Simulation summary

Nb₂CuAl₃ (P6₃/mmc) by DFT (PBEsol) → unit cell volume (Z = 2) 178.1 Å³, volume per atom 14.84 Å³
TiZnGa (P6₃/mmc) by r2SCAN+D3(BJ) → unit cell volume 88.55 Å³, number of formula units Z 2
Ba₂SrTlO (P4/mmm) by DFT-LDA → cell volume 145.5 Å³, number of formula units Z 1, volume per atom 29.11 Å³
SnSi₄C₅ (P3m1) by DFT (PBEsol) → unit cell volume 114.0 Å³, number of formula units Z 1
RhB (P6₃/mmc) by r2SCAN meta-GGA → unit-cell volume 40.40 Å³, number of formula units Z 2, volume per atom 10.10 Å³
AlB₃N₄ (P-4m2) by PET-OMat-S (machine-learned potential) → cell volume (Z = 1) 56.00 Å³
LiIn₅Te₈ (C2) by PET-OMat-S+D3(BJ) (machine-learned potential) → unit-cell volume (28 atoms) 955.0 Å³, volume per atom 34.11 Å³
CrS₂ (Fmm2) by vdW-DF-cx → unit cell volume 191.1 Å³, number of atoms in the cell 12